Simulation summary

Within r²SCAN, SrZnSb2 (space group Pnma) is found to have a cell volume (Z = 4) of 451.0 Å³ and a volume per atom of 28.19 Å³.
Within HSE, MgScInAl (space group No. 47) is found to have a cell volume (Z = 1) of 81.04 Å³.
Within PW91, Tl4Au6S5 (space group P31m) is found to have a cell volume of 419.0 Å³ and a number of formula units Z of 1.
Within r²SCAN, Sc$_6$Sn$_2$O (space group No. 225) is found to have a cell volume of 716.4 Å³ and a number of formula units Z of 4.
Within r2SCAN+U, InVO$_4$ (indium vanadate) (space group No. 63) is found to have a cell volume of 325.4 Å³ and a number of atoms in the cell of 24.
Within GGA-PBEsol, InCuFe$_2$Se$_4$ (space group No. 121) is found to have a cell volume (Z = 2) of 355.7 Å³.
Be$_2$AlF$_7$ (space group No. 148) was studied in r2SCAN+rVV10, where its cell volume (hexagonal axes) equals 364.8 Å³ and its number of atoms in the cell equals 30.
KTbPdO3 (space group C2/m) was studied in HSE, where its cell volume equals 358.6 Å³, its number of formula units Z equals 4 and its volume per atom equals 14.94 Å³.
Mg$_3$SnSi$_2$N$_6$ (space group No. 157) was studied in GGA-PBE, where its cell volume (Z = 1) equals 143.9 Å³.
Within PET-OMat-S (machine-learned potential), PbAl2SnO6 (space group Fm-3m) is found to have a cell volume (Z = 4) of 434.4 Å³.
Within r2SCAN+D3(BJ), CuInBr4 (space group C2/m) is found to have a cell volume (Z = 2) of 320.7 Å³.
Within rev-vdW-DF2, hexagonal Ge$_2$Bi$_2$Te$_5$ is found to have a cell volume (9 atoms) of 281.2 Å³.
Hg$_2$SSe (space group No. 156) was studied in PET-OMAD-S (machine-learned potential), where its cell volume equals 108.1 Å³, its number of formula units Z equals 1 and its volume per atom equals 27.03 Å³.
Zr2Ge (space group I4/mcm) was studied in PET-OMat-S (machine-learned potential), where its cell volume equals 241.4 Å³ and its number of atoms in the cell equals 12.
AgAs (space group P212121) was studied in r²SCAN, where its cell volume (16 atoms) equals 327.8 Å³.
Within r²SCAN, FeRuIr$_4$ (space group No. 36) is found to have a cell volume (Z = 4) of 331.4 Å³ and a volume per atom of 13.81 Å³.